{"compound": "W2Cu3Ga8", "space_group": "I-43d", "method": "r2SCAN meta-GGA", "n(W 5d) per atom summed over filled states": 5.4, "occupied W 5d band centre relative to EF [eV]": -2.85, "n(Cu 3d) per atom summed over filled states": 9.7, "occupied Cu 3d band centre relative to EF [eV]": -3.70, "n(Ga 4s) per atom summed over filled states": 1.1, "occupied Ga 4s band centre relative to EF [eV]": -7.03}
{"compound": "Mg14ZnGa", "space_group": "P-6m2, no. 187", "method": "r2SCAN meta-GGA", "n(Zn 3d) per atom summed over filled states": 10, "occupied Zn 3d band centre relative to EF [eV]": -7.40, "n(Ga 4s) per atom summed over filled states": 1.8, "occupied Ga 4s band centre relative to EF [eV]": -6.08, "n(Ga 4p) per atom summed over filled states": 3.6, "occupied Ga 4p band centre relative to EF [eV]": -2.65}
{"compound": "YMg2Pt2", "space_group": "Cmc21, no. 36", "method": "r2SCAN meta-GGA", "n(Y 4d) per atom summed over filled states": 2.0, "occupied Y 4d band centre relative to EF [eV]": -2.70, "n(Pt 5d) per atom summed over filled states": 9.3, "occupied Pt 5d band centre relative to EF [eV]": -3.37}
{"compound": "C36 Laves phase HfZn2", "method": "r2SCAN meta-GGA", "n(Hf 5d) per atom summed over filled states": 3.6, "occupied Hf 5d band centre relative to EF [eV]": -1.81, "n(Zn 3d) per atom summed over filled states": 9.9, "occupied Zn 3d band centre relative to EF [eV]": -7.46}
{"compound": "scheelite-type CaZnF4", "method": "r2SCAN meta-GGA", "n(Zn 3d) per atom summed over filled states": 9.9, "Zn 3d-band center vs. VBM (occupied states) [eV]": -2.38, "n(F 2p) per atom summed over filled states": 5.8, "F 2p-band center vs. VBM (occupied states) [eV]": -1.77}
{"compound": "Mn2Co2IrPtGa2", "space_group": "P-4m2, no. 115", "method": "r2SCAN meta-GGA", "n(Pt 5d) per atom summed over filled states": 9.0, "occupied Pt 5d band centre relative to EF [eV]": -4.07, "n(Ga 4s) per atom summed over filled states": 1.2, "occupied Ga 4s band centre relative to EF [eV]": -7.60, "n(Ga 4p) per atom summed over filled states": 2.6, "occupied Ga 4p band centre relative to EF [eV]": -4.02}
{"compound": "CoNiIr", "space_group": "Imm2, no. 44", "method": "r2SCAN meta-GGA", "n(Co 3d) per atom summed over filled states": 7.7, "occupied Co 3d band centre relative to EF [eV]": -2.84, "n(Ni 3d) per atom summed over filled states": 8.8, "occupied Ni 3d band centre relative to EF [eV]": -2.17, "n(Ir 5d) per atom summed over filled states": 8.0, "occupied Ir 5d band centre relative to EF [eV]": -3.49}
{"compound": "Ba7SnBi2O2", "space_group": "I4/mmm, no. 139", "method": "r2SCAN+rVV10", "n(Ba 5p) per atom summed over filled states": 5.9, "Ba 5p-band center vs. VBM (occupied states) [eV]": -14.17, "n(Sn 5s) per atom summed over filled states": 1.7, "Sn 5s-band center vs. VBM (occupied states) [eV]": -6.37, "n(Sn 5p) per atom summed over filled states": 4.3, "Sn 5p-band center vs. VBM (occupied states) [eV]": -0.98}
{"compound": "LaRu2Ga2C", "space_group": "P4/mmm", "method": "r2SCAN meta-GGA", "n(La 5d) per atom summed over filled states": 2.2, "occupied La 5d band centre relative to EF [eV]": -3.10, "n(La 4f) per atom summed over filled states": 0.2, "occupied La 4f band centre relative to EF [eV]": -1.97, "n(Ru 4d) per atom summed over filled states": 7.1, "occupied Ru 4d band centre relative to EF [eV]": -3.17}
{"compound": "La2Pt4Ga3Ge", "space_group": "P-4m2, no. 115", "method": "r2SCAN meta-GGA", "n(Ga 4s) per atom summed over filled states": 1.2, "occupied Ga 4s band centre relative to EF [eV]": -6.87, "n(Ga 4p) per atom summed over filled states": 2.1, "occupied Ga 4p band centre relative to EF [eV]": -3.33, "n(Ge 4s) per atom summed over filled states": 1.4, "occupied Ge 4s band centre relative to EF [eV]": -8.98}
{"compound": "ScRh2PtB", "space_group": "P4/mmm", "method": "r2SCAN meta-GGA", "n(B 2p) per atom summed over filled states": 2.5, "occupied B 2p band centre relative to EF [eV]": -5.37}
{"compound": "Na2Li2ZnTeO6", "space_group": "C2, no. 5", "method": "r2SCAN meta-GGA", "n(O 2p) per atom summed over filled states": 5.2, "O 2p-band center vs. VBM (occupied states) [eV]": -2.24}
{"compound": "CsTl2NbO4", "space_group": "Pmn21", "method": "r2SCAN+rVV10", "n(Nb 4d) per atom summed over filled states": 2.7, "Nb 4d-band center vs. VBM (occupied states) [eV]": -3.82, "n(O 2p) per atom summed over filled states": 4.9, "O 2p-band center vs. VBM (occupied states) [eV]": -2.78}
{"compound": "C22H24Er2O16", "space_group": "P-1", "method": "r2SCAN+rVV10", "n(Er 5d) per atom summed over filled states": 1.2, "Er 5d-band center vs. VBM (occupied states) [eV]": -3.96, "n(H 1s) per atom summed over filled states": 0.6, "H 1s-band center vs. VBM (occupied states) [eV]": -5.34, "n(C 2p) per atom summed over filled states": 2.6, "C 2p-band center vs. VBM (occupied states) [eV]": -4.49}
{"compound": "YVCo2Sb2", "space_group": "Pmn21, no. 31", "method": "r2SCAN meta-GGA", "n(Y 4d) per atom summed over filled states": 2.3, "Y 4d-band center vs. VBM (occupied states) [eV]": -2.21, "n(V 3d) per atom summed over filled states": 3.9, "V 3d-band center vs. VBM (occupied states) [eV]": -1.69, "n(Co 3d) per atom summed over filled states": 8.0, "Co 3d-band center vs. VBM (occupied states) [eV]": -1.42}
{"compound": "eakerite (Ca2Al2SnSi6O18(OH)2·2H2O)", "method": "r2SCAN meta-GGA", "n(H 1s) per atom summed over filled states": 0.3, "H 1s-band center vs. VBM (occupied states) [eV]": -6.51, "n(Si 3p) per atom summed over filled states": 0.9, "Si 3p-band center vs. VBM (occupied states) [eV]": -4.35, "n(O 2p) per atom summed over filled states": 5.2, "O 2p-band center vs. VBM (occupied states) [eV]": -2.67}
{"compound": "La2AgAl7", "space_group": "P-4m2, no. 115", "method": "r2SCAN meta-GGA", "n(La 5d) per atom summed over filled states": 2.3, "occupied La 5d band centre relative to EF [eV]": -2.42, "n(La 4f) per atom summed over filled states": 0.2, "occupied La 4f band centre relative to EF [eV]": -1.68, "n(Ag 4d) per atom summed over filled states": 9.7, "occupied Ag 4d band centre relative to EF [eV]": -5.76}
{"compound": "AgCoS2", "space_group": "R-3m, no. 166", "method": "r2SCAN meta-GGA", "n(Ag 4d) per atom summed over filled states": 9.8, "Ag 4d-band center vs. VBM (occupied states) [eV]": -4.14, "n(Co 3d) per atom summed over filled states": 7.6, "Co 3d-band center vs. VBM (occupied states) [eV]": -1.81, "n(S 3p) per atom summed over filled states": 4.6, "S 3p-band center vs. VBM (occupied states) [eV]": -3.83}
{"compound": "C16H10N2OS", "space_group": "P-1, no. 2", "method": "r2SCAN+rVV10", "n(C 2p) per atom summed over filled states": 2.7, "C 2p-band center vs. VBM (occupied states) [eV]": -4.93, "n(H 1s) per atom summed over filled states": 0.7, "H 1s-band center vs. VBM (occupied states) [eV]": -5.97, "n(O 2p) per atom summed over filled states": 4.4, "O 2p-band center vs. VBM (occupied states) [eV]": -5.21}
{"compound": "YRuRh2Ga4", "space_group": "R-3m, no. 166", "method": "r2SCAN meta-GGA", "n(Ga 4s) per atom summed over filled states": 1.0, "occupied Ga 4s band centre relative to EF [eV]": -7.12, "n(Ga 4p) per atom summed over filled states": 2.0, "occupied Ga 4p band centre relative to EF [eV]": -3.60}
{"compound": "LaCo2Ga3", "space_group": "Cmcm, no. 63", "method": "r2SCAN meta-GGA", "n(Ga 4s) per atom summed over filled states": 1.1, "occupied Ga 4s band centre relative to EF [eV]": -7.12, "n(Ga 4p) per atom summed over filled states": 2.3, "occupied Ga 4p band centre relative to EF [eV]": -3.46}
{"compound": "Pd4AgB", "space_group": "Immm, no. 71", "method": "r2SCAN meta-GGA", "n(Pd 4d) per atom summed over filled states": 9.3, "occupied Pd 4d band centre relative to EF [eV]": -2.81, "n(Ag 4d) per atom summed over filled states": 9.8, "occupied Ag 4d band centre relative to EF [eV]": -4.24, "n(B 2p) per atom summed over filled states": 2.3, "occupied B 2p band centre relative to EF [eV]": -5.46}
{"compound": "Li2Sn(OH)6", "space_group": "P21/c, no. 14", "method": "r2SCAN meta-GGA", "n(H 1s) per atom summed over filled states": 0.3, "H 1s-band center vs. VBM (occupied states) [eV]": -4.99}
{"compound": "BaAl3Br12", "space_group": "R3c, no. 161", "method": "r2SCAN+rVV10", "n(Ba 5p) per atom summed over filled states": 6.0, "occupied Ba 5p band centre relative to EF [eV]": -11.27, "n(Al 3p) per atom summed over filled states": 1.5, "n(Br 4p) per atom summed over filled states": 5.4, "occupied Br 4p band centre relative to EF [eV]": -1.25}